First-principles data

Formula & Symmetry & Case & Method & Work function [eV] \\
\hline
LiYGa$_{4}$ & P-6m2, No. 187 & (0001) surface, terminated by half a layer of Li, with Ga beneath & r²SCAN & 3.36 \\